Calculated properties

* CoSi2(001)/Si(001) contact with a half-monolayer Co interface layer and Pt dopant on the interfacial Co site, 0.84 × 10¹⁴ atoms per square centimeter: r²SCAN (remark: the contact is strongly strained; an idealized interface; this method failed its lab check) energy to transfer the dopant from the CoSi2 interior to the interface -0.18 eV
* Cu3La3Sb4 (I-43d), Cu vacancy defect, at the chemical potential limit most favorable to the defect: r²SCAN with HSE06 band edges energy of formation for net charge 0 with the electron chemical potential at the VBM 0.43 eV, energy of formation for net charge -1 with the electron chemical potential at the VBM 0.45 eV
* GaVIr2 (I4/mmm): r²SCAN ε′(633 nm) 18, Im(ε) at 633 nm 29
* Nb3Se4 (10-10) (P63/m)/Pd2B (010) (Pnnm): r²SCAN+rVV10 work of separation (WoS) 1.46 J/m², smallest cross-interface atomic separation 2.45 Å, work function difference (Nb3Se4 minus Pd2B) -1.03 eV
* BiGdO4 (P21/c): r²SCAN and HSE06 ν of the strongest IR band 388 cm-1, integrated intensity of the strongest infrared absorption band 804 km/mol, ΣI_IR 4893 km/mol, max. polar LO freq. 668 cm-1
* ordered Mg0.2Cd0.8Te (R3m), Cd on the Te site, 3a site at x = 0, y = 0, z = 0.75, growth conditions giving the lowest defect formation energy: r²SCAN+rVV10 with HSE06 band edges (remark: further charges may be stable) energy of formation for net charge +2 with the electron chemical potential at the VBM 0.34 eV, energy of formation for net charge +1 with the electron chemical potential at the VBM 1.22 eV, energy of formation for net charge 0 with the electron chemical potential at the VBM 2.00 eV, energy of formation for net charge -1 with the electron chemical potential at the VBM 3.64 eV, energy of formation for net charge -2 with the electron chemical potential at the VBM 5.61 eV
* Pt3Au2 (P-3m1): PBEsol lowest ω_opt(Γ) (< 0 if imaginary) 27.60 cm-1, basal-plane ρe-ph at room temperature 8.969 uOhm cm, phonon-limited resistivity along the c axis at room temperature 11.66 uOhm cm, EPC constant λ 0.368, electron mean free path λ (300 K) 7.836 nm
* SnCdCu2SeTe3 (Cm): N12 density of states N(E) averaged over approximately EF ± 0.2 eV 0.041 states/eV per atom
* Rh8Fe (I4/mmm): r²SCAN spectral width of the indefinite-permittivity range 0.00 eV, average imaginary part of the interband relative permittivity (800–2500 nm) 107
* CuAgTlAlS4 (I-4): HSE06 calculated band gap 1.31 eV
* PuCsP2S7 (P21/c): HSE06 calculated band gap 3.17 eV
* Cs2TiSe3 (Cmcm): r²SCAN+rVV10 Ti quadrupolar coupling constant CQ (absolute value) 7.64 MHz, position of the highest-frequency peak in the titanium NQR spectrum 1.55 MHz
* Bi2SnHg (Fm-3m): r²SCAN density of states N(E) averaged over approximately EF ± 0.4 eV 0.555 states/eV per atom
* orthorhombic PtSi (Pnma), dilute W solute: r²SCAN (remark: it replaces Pt; with a chemical potential of -1.38 eV for the replaced atom) impurity solution energy relative to its pure element 0.06 eV
* RuW4MoTa6 (Imm2): HSE06 density of states N(E) averaged over approximately EF ± 0.4 eV 0.473 states/eV per atom
* chalcopyrite SnMgSb2, Mg on the Sn site, at the chemical potential limit most favorable to the defect: r²SCAN+rVV10 with HSE06 band edges (remark: further charges may be stable) energy of formation for net charge -1 with the electron chemical potential at the VBM 1.75 eV, energy of formation for net charge -2 with the electron chemical potential at the VBM 2.04 eV
* GeBi2Se4 (R-3m), 2D sheet, layer count 1: rVV10 cleavage energy 0.41 J/m²
* Mn12Ho2P7 (P-6): r²SCAN 11 component of the elastic stiffness tensor in Voigt notation 195 GPa, 12 component of the elastic stiffness tensor in Voigt notation 34.3 GPa, 13 component of the elastic stiffness tensor in Voigt notation 43.6 GPa, 33 component of the elastic stiffness tensor in Voigt notation 167 GPa, 44 component of the elastic stiffness tensor in Voigt notation 85.0 GPa
* scheelite lanthanum niobate, F at the O position, at the chemical potential limit most favorable to the defect: r²SCAN with HSE06 band edges energy of formation for net charge +1 with the electron chemical potential at the VBM -2.97 eV, energy of formation for net charge 0 with the electron chemical potential at the VBM 1.31 eV
* rock-salt LaTe (Fm-3m): r²SCAN+rVV10 calculated Eg^SOC 0.00 eV; vs experiment: band gap 0 eV (NaCl type, a metal, no gap)
* HfCrN2 (I41/amd): r²SCAN Im ε_inter at ħω = 3 eV 4.4, Im ε_inter at ħω = 5 eV 7.4
* ordered AuIn0.25Ga0.75O2 (P63/mmc): r²SCAN total magnetic moment per atom 0.00 μB per atom
* ordered LaPd2As0.5P1.5 (P-4m2): r²SCAN worst-axis ρ0λ 46.4 ×10⁻¹⁶ Ω m²
* EuMn2Bi2 (P-3m1): vdW-DF-cx+U (remark: not the ground state) total magnetic moment per atom 3.13 μB per atom
* MoZrN (P4/nmm), -0.5% strain applied along the [110] axis: r²SCAN ρ(300 K) 19.0 uOhm cm
* Ca2NaPO (P4/mmm): PBEsol lowest ω_opt(Γ) (< 0 if imaginary) 89.07 cm-1
* Hg7Ag2P8I6 (C2/m): r²SCAN+rVV10 electric field gradient Vzz at Ag -3.78 ×10²¹ V/m², asymmetry parameter η of the Ag EFG tensor 0.51
* Zn2Cu3Mg (P63/mmc): r²SCAN average volume per atom 13.6 Å^3/atom
* NiMn5Ti4Si2 (Amm2): r²SCAN average volume per atom 13.5 Å^3/atom
* C15 Zn2Hf: r²SCAN calculated Eg^SOC 0.00 eV; vs experiment: band gap 0 eV (cubic Laves, MgCu2 type, a metal, no gap)
* BiIn2Ba (P4/mmm): r²SCAN+rVV10 Ba 5d contribution to N(EF) in states per eV per Ba atom 0.39, In 5s contribution to N(EF) in states per eV per In atom 0.099, In 5p contribution to N(EF) in states per eV per In atom 0.43, Bi 6s contribution to N(EF) in states per eV per Bi atom 0.030, Bi 6p contribution to N(EF) in states per eV per Bi atom 0.38
* tetragonal Fe2B (I4/mcm): r²SCAN shear modulus 138 GPa